Calculated properties

We ran r²SCAN+rVV10 on Re(0001) on LaGaO3(010) (orthorhombic perovskite structure) (remark: the interface didn't stay intact) and found that its interfacial separation is 1.44 Å. We ran r²SCAN+rVV10 on Ti(0001) on LiTaO3(11−20) (lithium niobate structure) and found that its interfacial separation is 1.21 Å. We ran r²SCAN+rVV10 on Re(0001) on MgGa2O4(001) (spinel structure) and found that its interfacial separation is 2.31 Å. We ran r²SCAN+rVV10 on Cr(110) on RuB2(210) (ruthenium diboride structure) and found that its interfacial separation is 1.24 Å. We ran r²SCAN+rVV10 on Ir(111) in contact with Sn-terminated SrSnO₃(010) (orthorhombic perovskite type) and found that its interfacial separation is 2.09 Å. When CuPd(110) in contact with WO₃(001) (monoclinic tungsten trioxide type) is calculated with r²SCAN+rVV10, the interfacial separation is 1.69 Å. When Pt₃Sn(111) in contact with ZnO(112̄0) (wurtzite type) is calculated with r²SCAN+rVV10, the interfacial separation is 2.19 Å. When Ru(0001) in contact with YVO₄(100) (zircon type) is calculated with r²SCAN+rVV10, the interfacial separation is 1.96 Å. We ran r²SCAN+rVV10 on Be(0001) on TiSi(210) (FeB structure) and found that its interfacial separation is 1.77 Å. When Ru(0001) in contact with ZrO₂(001) (tetragonal zirconia structure) is calculated with r²SCAN+rVV10, the interfacial separation is 1.79 Å. When Pt(001) on Al2O3(100) (β-gallia structure) is calculated with r²SCAN+rVV10, the interfacial separation is 2.47 Å. When Rh(001) in contact with Ga₂O₃(100) (β-gallia structure) is calculated with r²SCAN+rVV10, the interfacial separation is 2.17 Å.